Task: estimate the r²SCAN+U+rVV10 result for monoclinic Fe2GeI8 in C2/m.
Answer: sizes of spin moments (with spin-orbit coupling, Fe) 3.77 μB